When CoAl3 in P63/mmc (+2.25% uniaxial strain along [0001]) is calculated with PBEsol+DMFT, the electronic heat capacity coefficient γ is 1.996 mJ/(mol K²).
When WV2S2Se4 in Cm is calculated with PBEsol+DMFT, the electronic heat capacity coefficient γ is 13.059 mJ/(mol K²).